Formula; Symmetry; System; Functional; Result
PdTe2; P-3m1; +3% biaxial strain in the (10-10) plane; DFT (r2SCAN); "mean density of states in a window of roughly ±0.2 eV centred on E_F 0.461 states/eV per atom; average electron speed at the Fermi level 5.929 10⁵ m/s; total energy per atom referenced to zero strain 10.70 meV atom⁻¹; mean biaxial stress (tension positive) 2.194 GPa"
Nb₂AlC; #160; -; DFT (r2SCAN); "mean density of states in a window of roughly ±0.2 eV centred on E_F 0.365 states/eV per atom; average electron speed at the Fermi level 5.220 10⁵ m/s"
Sn₃Pb₂Si₃; #156; at the lattice parameters of Sn₃Ge₂Si₃; DFT (PBEsol); mean density of states in a window of roughly ±0.2 eV centred on E_F 0.144 states/eV per atom
Zn4P; Pm-3m; -; DFT (PBEsol); "mean density of states in a window of roughly ±0.2 eV centred on E_F 0.368 states/eV per atom; single-crystal elastic constant C11 120.5 GPa; single-crystal elastic constant C12 13.54 GPa; single-crystal elastic constant C44 -10.25 GPa"